DFT results

According to r²SCAN, monoclinic Sr₂Mg₂Pd₂Sn₃Ge in C2, No. 5 has a unit cell volume of 480.8 Å³ and a number of formula units Z of 2.